First-principles data

When the thallium palladium sulfide TlPd₂S₃ in P3̄m1 is calculated with r²SCAN+rVV10, the total spin moment is 0.00 μB per formula unit. We ran r²SCAN+rVV10 on antiperovskite Pr₃InN in Pm3̄m (remark: 4f moments left out) and found that its magnetic moment is 0.00 μB/formula unit. When the strontium manganese oxide Sr₅Mn₅O₁₃ in P4/m is calculated with r²SCAN+U, the total spin moment per formula unit is 0.00 μB. We ran PBE+U on Cu₂SbFe₃O₈ in R3̄m and found that its total magnetic moment per formula unit is 0.00 μB. We ran DFT (r2SCAN) on Sc₃Ru₄Sn intermetallic in P4/mmm and found that its magnetic moment per formula unit is 0.00 μB. When the barium calcium gallium nitride Ba₅CaGa₂N₆ in P1 is calculated with DFT (r2SCAN), the magnetic moment is 0.00 μB/formula unit. We ran r²SCAN+U+rVV10 on W₂NCl₈ in P1̄ (remark: the magnetic order is undecided) and found that its total spin moment per formula unit is 1.00 μB. When AcAl₂ intermetallic in P4/nmm is calculated with DFT (r2SCAN), the magnetic moment is 0.8 μB/formula unit. When the strontium iridium bismuth oxide Sr₂IrBiO₆ in P1̄ is calculated with DFT (PBEsol) (remark: not the ground state), the magnetic moment per formula unit is 1.15 μB. When VAu intermetallic in P4/nmm is calculated with DFT (r2SCAN) (remark: other calculations of this phase find no net moment), the M_tot is 0.90 μB per formula unit. We ran r²SCAN+rVV10 on Sn₂OF₅ in C2/m and found that its M_tot per f.u. is 0.00 Bohr magnetons. When Y₇AlTcSi₇O₂₈ in P1 is calculated with DFT (r2SCAN) (remark: the magnetic order is undecided), the total magnetic moment per formula unit is 3.00 μB. We ran r²SCAN+rVV10 on CsCdSb in P4/nmm and found that its magnetic moment is 0.00 μB per formula unit. We ran DFT (r2SCAN) on the vanadium rhenium osmium silicide V₂Re₂OsSi in P3̄m1 and found that its net moment per formula unit is 0.00 μB. When HfVSe₂Te₂ in P6̄m2 is calculated with rVV10 (remark: another spin order may be lower), the magnetic moment is 1.12 μB/formula unit. When Mn₃Co₄Pb intermetallic in I4/mmm is calculated with DFT (PBEsol) (remark: another spin order may be lower), the magnetic moment is 13.00 μB/formula unit. We ran DFT (r2SCAN) on thallium pertechnetate in I4₁/a and found that its magnetic moment is 0.00 μB/formula unit. We ran r²SCAN+U on V₂SiO₆ in P2₁/c (remark: the magnetic order is undecided) and found that its total spin moment is 2.00 μB/formula unit. We ran DFT (r2SCAN) on the bismuth hafnium tin oxide BiHf₁₇Sn₆O₄₈ in P2 and found that its total magnetic moment per formula unit is 0.00 μB. When Rb₄LiSn₈TeBr₃Cl₁₆ in P1 is calculated with HSEsol, the magnetic moment is 0.00 μB per formula unit. We ran DFT (r2SCAN) on platinum monogermanide in P2₁3 and found that its magnetic moment is 0.00 μB/formula unit. When LiCaCd intermetallic in Imma is calculated with DFT (PBEsol), the M_tot per f.u. is 0.00 Bohr magnetons. We ran DFT (PBEsol) on MnFePt₂Ni₄ intermetallic in C222 (remark: another spin order may be lower) and found that its net magnetic moment is 8.62 μB/formula unit. When AlN in F-43m is calculated with r²SCAN+rVV10, the total spin moment is 0.00 μB per formula unit. We ran DFT (r2SCAN) on CuGa in P213 and found that its M_tot per f.u. is 0.00 Bohr magnetons. When IrCl₆F₂ in P2₁/c is calculated with r²SCAN+rVV10, the net magnetic moment is 0.00 μB/formula unit. We ran DFT (r2SCAN) on ZrTiCrMn₃ intermetallic in P6₃mc and found that its magnetic moment per formula unit is 3.74 μB. When the titanium manganese nitride Ti₃MnN in Pm3̄m is calculated with DFT (PBE), the magnetic moment is 2.34 μB per formula unit. When CuAlSiAs2S in C2221 is calculated with r²SCANh, the magnetic moment is 0.00 μB/formula unit. We ran DFT (r2SCAN) on the lanthanum magnesium manganese oxide La₂MgMnO₆ in R3̄ (remark: the magnetic order is undecided) and found that its total magnetic moment is 0.00 μB/formula unit. When plutonium monosilicide in Pm3̄m is calculated with DFT (r2SCAN) (remark: another spin order may be lower), the magnetic moment is 5.40 μB/formula unit. We ran r²SCAN+rVV10 on Ca3SbBr6 in P-3m1 and found that its magnetic moment is 0.00 μB/formula unit.